DFT results

| formula | space group | system | functional | remark | result |
|---|---|---|---|---|---|
| Na2VF6 | C2/m | - | r2SCAN+U | - | valence-band effective DOS at 300 K 4.7e+20 cm⁻³; splitting between the top valence band and the next same-spin band 2.64 eV; separation of the valence-band edges of the two spin channels 2.73 eV |
| crystalline Ru3Mo on amorphous Al2O3 with 2 O/nm² between them | - | - | r²SCAN | a learned potential made the glass | metal work function after separation from the dielectric 5.129 eV; unrelaxed interfacial separation energy per unit area 1.598 J/m2 |
| Mn3RhP2 | Pmc21 | - | r²SCAN | - | N(EF) 0.47 per eV per atom |
| CsPbCl3 | Pm-3m | on the lattice of CsYbCl3 | PBEsol+SOC | - | calculated bandgap energy 0.22 eV |
| AlB2-type GdB2 | - | - | r²SCAN | - | mean imaginary part of the interband dielectric function from 800 to 2500 nm 2.4 |
| Rb2SrThS4 | P2/m | Th vacancy | r2SCAN+rVV10 with HSE06 band edges | further charges may be stable | (2+/+) level relative to the valence band maximum 0.70 eV; (2+/+) level's depth below the conduction band minimum 2.51 eV; (+/0) level relative to the valence band maximum 1.01 eV; (+/0) level's depth below the conduction band minimum 2.19 eV; (3-/4-) level relative to the valence band maximum 2.53 eV; (3-/4-) level's depth below the conduction band minimum 0.67 eV |
| SrMg2Sb2 | P-3m1 | - | r2SCAN+SOC | The undoped crystal's own electrons and holes change the coefficient by 10 μV/K or more up to 10¹⁸ per cm³ at 900 K, and the second set's often at heavier doping and lower temperature too. Those values hang on the gap, and on giving electrons and holes the same relaxation time. r2SCAN usually makes a gap too narrow. HSE06 gives these bands a gap of 1.27 eV | intrinsic Seebeck coefficient at 600 K with DOS scattering 226 uV/K; intrinsic Seebeck coefficient at 900 K with DOS scattering 111 uV/K |
| LiIr3 | P63/mmc | no spin | r²SCAN | - | incompressibility 264 GPa |
| BaAl2Sn2 | Pnma | - | r²SCAN | - | minimum Al–Sn interatomic distance 2.70 angstrom; minimum Ba–Sn interatomic distance 3.55 angstrom |
| K3Ga2As2 | Immm | - | r2SCAN+rVV10 | - | real part of the relative permittivity at 633 nm 8.4; ε2 at 633 nm 4.0 |
| Rb2CdAsH | P21/m | - | r2SCAN+rVV10 shifted to the HSE06 gap | - | calculated onset–gap separation (E_onset − E_gap) 0.17 eV; lowest photon energy with direct absorption coefficient α_dir ≥ 10 μm⁻¹ 2.37 eV; α at 589 nm (direct transitions only) 0.00 per μm; ideal PCE at 0.5 μm absorber thickness (direct transitions only) 16.2 % |
| BaIr2Sb2 | P21/m | - | r²SCAN | - | mean net atomic charge of Ba from Bader analysis 1.28 e; mean net atomic charge of Ir from Bader analysis -0.99 e; mean net atomic charge of Sb from Bader analysis 0.34 e |